Simulation summary

Q: What does PBE give for open-framework silicon (Si24)?
A: The cell volume V (24 atoms) is 526.7 Å³.

Q: What does PBEsol give for Au$_{3}$PdCu$_{4}$Sn$_{4}$ in Amm2?
A: The cell volume V is 416.3 Å³ and the number of formula units Z is 2.

Task: estimate the r2SCAN result for YMgNi in C2/m.
Answer: cell volume V 246.5 Å³ and number of atoms in the cell 12

Q: What does SevenNet-0 (machine-learned potential) give for V$_{2}$CO in P$\bar{6}$m2?
A: The cell volume V (Z = 1) is 43.30 Å³ and the volume per atom is 10.82 Å³.

Task: estimate the optB88-vdW result for In$_{2}$Al$_{3}$P$_{4}$Sb in Imm2.
Answer: cell volume V 502.8 Å³ and number of formula units Z 2

Q: What does HSE06 give for BaSrInNbO6 in F-43m?
A: The cell volume V (40 atoms) is 556.0 Å³.

Q: What does r2SCAN give for Na3Y2US6 in C2/m?
A: The cell volume V (Z = 2) is 557.0 Å³ and the volume per atom is 23.21 Å³.

Q: What does r2SCAN give for Tm$_{6}$TlIn in Fm$\bar{3}$m?
A: The cell volume V is 863.0 Å³ and the number of atoms in the cell is 32.